Simulation summary

Task: estimate the DFT-PBEsol result for rhombohedral GaN (gallium nitride) [R3m, rhombohedral] (+0.8% isotropic strain within the (0001) plane).
Answer: lowest optical-branch frequency at the BZ center (negative for an imaginary mode) 87.46 cm-1, one-third of the trace of the high-frequency dielectric tensor 6.050, polarization-averaged long-wavelength refractive index 2.460 and Δn (ne − no) 0.001
Measurements on unstrained GaN (P63mc) find an electronic permittivity of 5.47 (from refractive index squared) and a refractive index of 2.5 (298 K).

Q: What does DFT-r2SCAN give for cubic Zr6RhBi intermetallic [Pm-3, cubic]?
A: The Vzz at the Zr nucleus is -10.0 ×10²¹ V/m², the EFG asymmetry parameter η at the Zr site is 0.84, the Zr quadrupolar coupling magnitude is 42.7 MHz, the highest Zr NQR frequency is 11.6 MHz, the Vzz at the Rh nucleus is 0.00 ×10²¹ V/m² and the Vzz at the Bi nucleus is 0.00 ×10²¹ V/m².